Computed values

Q: What does GGA-PBEsol give for PbSb₂Te₄ (I4̄m2)?
A: The unit cell volume (Z = 2) is 469.8 Å³.